| Compound | Space group | Case | Functional | Remark | Result |
|---|---|---|---|---|---|
| Zr2Pd4Au3 | C2/m | - | r2SCAN | - | imaginary part of the interband dielectric function at 3 eV 18; imaginary part of the interband dielectric function at 5 eV 8.9 |
| Cs$_{2}$Ba$_{3}$Cu$_{2}$Sb$_{2}$S$_{10}$ | C2/m, No. 12 | As$_{\mathrm{S}}$ center, Wyckoff position 8j (0.06, 0.14, 0.74) | r2SCAN+rVV10 with HSE06 band edges | further charges may be stable | zero-phonon line for hole capture in charge state -1 1.29 eV; E$_{rel}$ (h⁺ capture at q = -1) 0.40 eV; average phonon energy for hole capture in charge state -1 22 meV; lower bound on the electron–phonon coupling strength (Huang–Rhys S) for hole capture at defect charge -1 18.0; classical activation barrier to radiationless hole capture at a centre of charge -1 0.49 eV; emission peak energy for radiative hole capture in charge state -1 0.89 eV |
| Ti$_{2}$Nb$_{7}$WSe$_{14}$S$_{2}$ | P$\bar{6}$m2, No. 187 | - | r2SCAN+rVV10 | the magnetic order is undecided | magnetic moment per atom 0.06 Bohr magnetons per atom |
| La3Te4 | I-43d | (100) surface, ending in 2 Te over 2 La | r2SCAN+rVV10 | - | work function Φ 3.40 eV |
| Li$_{3}$VO$_{4}$·6H$_{2}$O | R3, No. 146 | p-type carriers | HSE06+SOC | The holes are so heavy that they may hop rather than move in bands, which the calculation assumes | Seebeck coefficient at 300 K and a carrier concentration of 1e+18 cm⁻³ 833 μV K⁻¹; Seebeck coefficient at 300 K and a carrier concentration of 1e+19 cm⁻³ 635 μV K⁻¹; Seebeck coefficient at 300 K and a carrier concentration of 1e+20 cm⁻³ 436 μV K⁻¹; Seebeck coefficient at 300 K and a carrier concentration of 1e+21 cm⁻³ 238 μV K⁻¹ |
| Zr$_{2}$NiCu$_{3}$Si$_{4}$ | P$\bar{4}$m2, No. 115 | - | r2SCAN | - | unscreened Drude plasma energy 4.44 eV; energy of the lowest plasmon mode 18.25 eV; solar absorptance α$_{s}$ (opaque) 45 %; luminous transmittance T$_{lum}$ for a 10 nm thin film 22 %; spectral width of the indefinite-permittivity range 0.00 eV; average imaginary part of the interband relative permittivity (800–2500 nm) 24 |
| LuV$_{2}$Al$_{20}$ | Fd$\bar{3}$m, No. 227 | - | r2SCAN | - | absorption cross section per unit volume of a small sphere in water from 400 to 700 nm 9.5 μm²/μm³; absorption cross section per unit volume of a small sphere in water from 700 to 1350 nm 2.4 μm²/μm³ |
| Sc$_{8}$NiGa$_{2}$ | C2/m, No. 12 | - | r2SCAN | - | resistivity–mean free path product along the worst axis 61.7 ×10⁻¹⁶ Ω m² |
| Ag$_{2}$CdSiTe$_{2}$Se$_{2}$ | P1, No. 1 | temperature: 300 | Boltzmann equation in r2SCAN | - | direction-averaged lattice contribution to the thermal conductivity at 300 K from Boltzmann transport theory at the r2SCAN level 0.53 W m-1 K-1; lowest directional κ$_{L}$ at 300 K (r2SCAN) 0.50 W m-1 K-1; maximum-to-minimum directional phonon thermal conductivity ratio at 300 K from the r²SCAN functional 1.2; mean relative phonon linewidth at 300 K (r2SCAN) 6.4 %; Wigner coherence term as a fraction of the total lattice thermal conductivity at 300 K (r2SCAN, Boltzmann transport) 20.13 % |
| LuO2 | C2/m | P substituting for O (next to 1 O), 1 in 16 | HSE06 | - | lattice parameter a 6.851 Å; b 3.598 Å; c 6.262 Å; mean distance between the dopant and the closest atom 1.602 Å; lattice volume change on a per-atom basis 4.840 % |
| Tb$_{2}$SnS$_{5}$ | Pbam, No. 55 | - | r2SCAN | - | m$_{e}$* along c 0.19 mₑ; m$_{e}$*[010] 0.23 mₑ; electron mass parallel to the a-axis 0.51 mₑ |
| KCrV$_{2}$O$_{7}$ | P2/c, No. 13 | - | r2SCAN+U | - | rms displacement of V along the a axis at 298 K 0.077 Å; root-mean-square displacement of vanadium atoms along b at 298 K 0.069 Å; u$_{rms}$ of V along c at 298 K 0.066 Å; rms displacement of O along the a axis at 298 K 0.095 Å; root-mean-square displacement of oxygen atoms along b at 298 K 0.084 Å; u$_{rms}$ of O along c at 298 K 0.086 Å |